Calculated properties

[r2SCAN] BaCaBiBr (barium calcium bismuth bromide) (R-3m, No. 166): conventional cell volume (hexagonal axes) = 956.7 Å³, number of atoms in the cell = 24
[HSE06] As1 Bi1 Pb2 Rb2 (P3m1, No. 156): conventional cell volume (Z = 1) = 236.5 Å³, volume per atom = 39.42 Å³
[SevenNet-0+D3(BJ) (machine-learned potential)] CsSbF4 (C2): conventional cell volume (12 atoms) = 261.8 Å³
[r2SCAN] CsHSO3 (R3m): conventional cell volume (hexagonal axes) = 301.9 Å³, number of atoms in the cell = 18
[r2SCAN] PbTh3O7 (P21/m): conventional cell volume = 350.2 Å³, number of atoms in the cell = 22
[HSE06] Al1 Ga1 S1 Se2 (P43, No. 78): conventional cell volume (Z = 4) = 553.8 Å³
[LDA] Al1 Ga1 Mg1 Se2 Te2 (C2, No. 5): conventional cell volume = 385.9 Å³, number of formula units Z = 2
[r2SCAN] Nb3Mo3GaGe (niobium molybdenum gallium germanide) (R3, No. 146): conventional cell volume (hexagonal axes) = 384.4 Å³, number of atoms in the cell = 24
[r2SCAN] Cd3Hg2Se4Te (Cm): conventional cell volume = 605.5 Å³, number of formula units Z = 2
[LDA] KI (Fm-3m): conventional cell volume = 319.5 Å³, number of atoms in the cell = 8
[r2SCAN] AcRu2As2 (actinium ruthenium arsenide) (I4/mmm, No. 139): conventional cell volume (Z = 2) = 202.0 Å³
[r2SCAN] N2 Si1 Ti4 (Cmcm, No. 63): conventional cell volume = 338.3 Å³, number of formula units Z = 4